Simulation summary

Rb2Mo3O10 (C2/c) by r2SCAN => elastic constant (C11) 32.4 GPa, elastic constant (C12) 15.7 GPa, elastic constant (C13) 22.2 GPa, elastic constant (C22) 30.1 GPa, elastic constant (C23) 15.4 GPa, elastic constant (C33) 46.5 GPa
C$_{28}$H$_{20}$Fe$_2$N$_4$O$_{20}$Sr (P-1, #2) by r²SCAN+rVV10 => mean spins with what they induce (Fe) 5 μB
Sc$_3$AlO (Cmcm, #63) by r2SCAN => nearest neighbours (Sc–O) 2.23 Å, nearest neighbours (Sc–Al) 2.92 Å
La$_2$SeF$_2$Cl$_2$ (R-3m, #166) by rVV10 => lowest optical phonon at the zone centre (negative if imaginary) 54.69 cm⁻¹
MnIr$_3$ (Pmmn, #59) by r2SCAN => nearest neighbours (Mn–Ir) 2.67 Å
Si$_5$C$_4$Ge (I-4, #82) by r2SCAN => calculated band gap 1.17 eV
HfGeTe$_4$ (Cmc2$_1$, #36) by HSE06 with spin–orbit coupling => undoped carriers of each sign (300 K) 3.9e+13 per cm³, undoped carriers of each sign (600 K) 7.1e+16 per cm³, undoped carriers of each sign (900 K) 1.3e+18 per cm³
MnAs2 (Pnnm) by r2SCAN => net magnetic moment 0.00 μB per atom
CaMgCu10 (Pmmm) by r2SCAN => mean Bader basin volume (Ca) 13.1 Å³, mean Bader basin volume (Mg) 6.7 Å³, mean Bader basin volume (Cu) 15.0 Å³
Rb2UO2I4 (C2/m) by HSE06 => calculated least direct gap 2.47 eV, calculated band gap with spin-orbit coupling 2.13 eV, calculated least direct gap with spin-orbit coupling 2.19 eV
glassy Sb$_{0.06}$Te$_{0.14}$Se$_{0.8}$ by r²SCAN with HSE06's shift (remark: a learned potential made the glass) => refractive index at 1550 nm 3.210
cubic cadmium sulfide (110)/bismuth stannate (110) interface by r²SCAN+rVV10 => work of separation 0.605 J/m², shortest distance across 2.27 Å, interface dipole 0.416 eV
eta2-CuAl by RPBE (remark: −1.21 eV and −1.55 eV on other faces) => adsorption energy of OH by RPBE -1.33 eV
ScAlO$_3$ perovskite (Pnma, #62), T = 600 K by r2SCAN => lattice thermal conductivity 5.8 W/(m K), isotopically pure lattice thermal conductivity 5.8 W/(m K), lattice thermal conductivity in 100 nm grains 4.8 W/(m K), lattice thermal diffusivity 1.4 mm²/s, isochoric heat capacity 4.04 MJ/(m³ K), heat capacity weighted anharmonic linewidth percent of frequency 2.9
Ag$_2$HgSnSe$_3$S (Cm, #8), hole carriers by r²SCAN with spin–orbit coupling (remark: The undoped crystal's own electrons and holes change the coefficient by 10 μV/K or more up to 10¹⁸ per cm³ at 300 K, up to 10¹⁹ at 600 K and up to 10²⁰ at 900 K, and the second set's often at heavier doping and lower temperature too. Those values, of which some even have their sign reversed, hang on the gap, and on giving electrons and holes the same relaxation time. r2SCAN usually makes a gap too narrow. HSE06 gives these bands a gap of 0.57 eV) => highest power factor over relaxation time (with a coefficient of at least 100 microvolt per K, 300 K) 13 ×10¹⁰ W/(m K² s)
Li$_2$BeSiS$_4$ (Pc, #7) by r²SCAN+rVV10 => density 2.10 g/cm³, energy above competing phases -11 meV/atom, cohesive energy 4.26 eV/atom
Cu$_2$ZrTe$_2$S (C2/m, #12) by r2SCAN => elastic constant (C44) 16.2 GPa, elastic constant (C55) 18.1 GPa, elastic constant (C66) 23.1 GPa, elastic constant (C15) 9.7 GPa, elastic constant (C25) 4.6 GPa, elastic constant (C35) 4.4 GPa
tungsten trioxide (001)/Y$_2$MoO$_6$ (100) interface by r²SCAN+rVV10 => work of separation 1.27 J/m², shortest distance across 1.87 Å
SrYAgSe$_3$ (Cmcm, #63), (010) face, top layer Sr, then 2 Se, from the bulk band edges by r²SCAN+rVV10 => surface electron affinity 1.67 eV
CrPO$_4$ (P-1, #2) by r²SCAN+U shifted to the HSE06 gap => onset of direct absorption at 1 per μm 3.87 eV, calculated onset above band gap 0.25 eV, onset of direct absorption at 10 per μm 5.23 eV, direct absorption at 589 nm 0.00 per μm, efficiency of an ideal solar cell 0.5 μm thick by direct absorption 0.2 %
CaAg$_2$Te$_2$ (P-3m1, #164) by r²SCAN+rVV10 => mean electron effective mass 0.17 electron masses
YIrH$_6$ (R-3m, #166) by r2SCAN => formation energy -0.53 eV per atom
V$_3$WTe$_7$Se (R3m, #160) by r²SCAN+rVV10 => volume 25.4 Å³ per atom
orthorhombic Bi$_2$S$_3$, oxygen substitutional on sulfur (OS), 4c site (0.21, 0.25, 0.31) by r²SCAN+rVV10 with HSE06 band edges (remark: further charges may be stable) => transition level above valence band (+4/0) 0.55 eV, transition level below conduction band (+4/0) 1.44 eV